Computed values

| Formula | Space group | Method | Result |
|---|---|---|---|
| Al5N2PSbAs | Cm | r²SCAN | unit cell volume 333.9 Å³; number of atoms in the cell 20 |
| CdB | R-3m | PET-OMat-S (machine-learned potential) | cell volume (hexagonal axes, 12 atoms) 168.3 Å³ |
| B1 PbTe | - | PBEsol | unit cell volume 267.3 Å³; number of formula units Z 4 |
| KSr2InBr6 | R3 | r²SCAN+SOC | cell volume (hexagonal axes, Z = 3) 1167 Å³ |